Simulation summary

With r²SCAN, we obtain for calcium bismuth oxide (CaBiO3) (R-3) a reflectivity (450 nm) of 18 %, a reflectivity (550 nm) of 19 %, a reflectivity (633 nm) of 15 % and a reflectivity (650 nm) of 14 %.